First-principles data

optB88-vdW run on TiSnTe4 (P2/m, no. 10), 1.5 GPa finished: density of states within about 0.2 eV of the Fermi energy = 0.564 states/eV per atom
HSE06 run on Mg3Hg2S2Te3 (Imm2, no. 44) finished: calculated energy band gap = 1.11 eV
r2SCAN run on Ga4InCu3La2 (P-4m2, no. 115) finished: hyperbolic spectral bandwidth Δ(ħω) = 0.00 eV, interband ε2 averaged over 800–2500 nm = 28
PBEsol run on Cd3Mg2SeTe4 (R3m, no. 160) finished: average volume per atom = 32.5 Å^3/atom
r2SCAN+U run on V9O22 (P1, no. 1) finished: mean Bader effective charge QB of V = 2.31 e, mean Bader effective charge QB of O = -0.95 e
rVV10 run on ordered TlI0.5Cl0.5 (Amm2, no. 38), (001)-plane biaxial strain: -0.5% finished: minimum optical phonon frequency ω_min at the Γ point (imaginary modes negative) = 15.09 cm^-1
PBEsol run on Y2ZrP3 (I4/mmm), -0.5% biaxial strain in the (001) plane finished: minimum optical phonon frequency ω_min at the Γ point (imaginary modes negative) = 103.8 cm^-1
r2SCAN run on Zn7AuPt2 (P3m1, no. 156) finished: g(EF) = 0.28 per eV per atom
r2SCAN run on Mn6TmSi6 (P6/mmm, no. 191) finished: heat of formation = -0.42 eV per atom
r2SCAN+rVV10 run on ZrSc5Sb6 (C2/m, no. 12) finished: ε2 at 0.5 eV excluding the intraband (Drude) term = 7.9, ε2 at 0.75 eV excluding the intraband (Drude) term = 12, ε2 at 1 eV excluding the intraband (Drude) term = 11, ε2 at 1.25 eV excluding the intraband (Drude) term = 12, ε2 at 1.5 eV excluding the intraband (Drude) term = 13, ε2 at 2 eV excluding the intraband (Drude) term = 16
r2SCAN run on CeBaN2 (P6_3/mmc, no. 194) (remark: without LO-TO splitting) finished: highest optical phonon frequency at Γ = 493 cm^-1
r2SCAN run on Al20V2Ca (Fd-3m, no. 227) finished: heat of formation = -0.18 eV per atom
r2SCAN run on NbAgLi2S4 (Pmn2_1, no. 31) finished: hole effective mass along b = 2.8 m_e, hole effective mass along [001] = 3.0 m_e, a-axis hole effective mass = 5.2 m_e
HSE06 run on Ba2OTe (P4/nmm), +3% shear strain between [001] and [100] finished: calculated energy band gap = 2.64 eV [experimental value: unstrained Ba2OTe (P4/nmm): optical gap = 3.0 eV (approximate value)]
r2SCAN+rVV10 run on MnLu2Se4 (Fd-3m, no. 227) finished: highest spin moment in any atom-centred sphere = 4.33 Bohr magnetons
PBEsol+DMFT run on Cr4BiSe8 (R-3m), neutral Se vacancy (site 1 of 2), 26-atom cell finished: largest long-lived d-shell local moment in the paramagnetic state = 3.325 Bohr magnetons, max. instantaneous d moment = 3.537 Bohr magnetons
r2SCAN+rVV10 run on C16H17ClO2Sn (Cc) finished: elastic stiffness C46 = 0.5 GPa
rigid-ion Morse (force field) run on rutile tin(IV) oxide (P4_2/mnm, no. 136), +1.5% biaxial strain in (100), no Poisson relaxation finished: E_strain = 8.021 meV atom⁻¹, mean biaxial stress (tension positive) = 6.906 GPa
r2SCAN run on LiEuS2O8 (P-4n2, no. 118) finished: mean Li Bader volume = 3.0 Å³, mean Eu Bader volume = 15.5 Å³, mean S Bader volume = 3.6 Å³, mean O Bader volume = 17.2 Å³
r2SCAN run on Cr2CaSe4 (P2/m, no. 10), calculated at 300 K finished: frequency at 50% cumulative lattice thermal conductivity for 100 nm grains = 85 cm^-1, frequency at 90% cumulative lattice thermal conductivity for 100 nm grains = 169 cm^-1
r2SCAN run on C40 tungsten silicide finished: specific heat capacity at 300 K = 0.270 kJ/(kg K)
r2SCAN+U run on Ti4CaO8 (C2/m, no. 12) finished: Curie-Weiss temperature θCW = 78 K
PET-MAD-S 1.6 (machine-learned potential) run on NbC (P-6m2) finished: heat of formation = -0.34 eV per atom [experimental value: NbC (NaCl type, Fm-3m): formation enthalpy = -33.6 kcal/mol (298 K)]
r2SCAN+rVV10 run on AcBr2F (R3m, no. 160) finished: energy above the hull (EAH) = 14 meV atom⁻¹, crystal binding energy relative to isolated atoms = 5.05 eV per atom, density ρ = 5.86 g/cm^3, E_form (SOC) = -3.123 eV per atom
r2SCAN run on Ca6Sn2ON (Fm-3m) finished: unscreened plasma frequency = 2.9 eV, RMS Fermi speed = 0.40 ×10⁶ m/s, DOS at EF summed over both spin channels = 0.47 per eV per atom, electron–phonon mass-enhancement parameter λ = 0.22, transport EPC parameter = 0.27, phonon energy ħω where cumulative λtr(ω) reaches λtr/2 = 16 meV
r2SCAN run on monoclinic Ni4B3 finished: bulk modulus B = 234 GPa
PBEsol run on AlFeMnMo (P4mm, no. 99), (100)-plane biaxial strain: +3.6% finished: minimum optical phonon frequency ω_min at the Γ point (imaginary modes negative) = 79.86 cm^-1
mBEEF run on MoWSnS6 (Cm, no. 8) (remark: doubtful: it includes the strain energy of another functional's geometry) finished: heat of formation = -0.44 eV per atom
r2SCAN run on AlFe8Ta3 (P3m1, no. 156) finished: heat of formation = -0.11 eV per atom
r2SCAN+rVV10 run on MgNa2Se2 (Ibam, no. 72) finished: energy above the hull (EAH) = 31 meV atom⁻¹, crystal binding energy relative to isolated atoms = 3.23 eV per atom, density ρ = 3.04 g/cm^3
r2SCAN run on Tc7U4Si6 (Im-3m, no. 229) finished: U 6d orbital occupancy per atom = 3.2, U 6d-band center vs. EF (occupied states) = -3.29 eV, U 5f orbital occupancy per atom = 2.9, U 5f-band center vs. EF (occupied states) = -1.11 eV, Tc 4d orbital occupancy per atom = 6.1, Tc 4d-band center vs. EF (occupied states) = -2.35 eV
r2SCAN with HSE06 band edges run on vanadium diboride/zinc oxide (10-10) contact (remark: this method failed its lab check) finished: n-type SBH = -0.29 eV, p-type SBH = 2.79 eV